DFT results

Calculations on BaMgGe (space group F-43m) with PBEsol yield an average linear thermal expansion coefficient at 300 K of 17.05 ppm/K, a heat-capacity-weighted average of the mode Grüneisen parameters at 300 K of 1.376, a Cp at 300 K of 73.80 J/(mol K) and a S_298.15 of 121.62 J/(mol K).